Computed values

Q: What does PBEsol+DMFT give for MoMnAs [P4/nmm]?
A: The Sommerfeld coefficient γ is 4.881 mJ/(mol K²).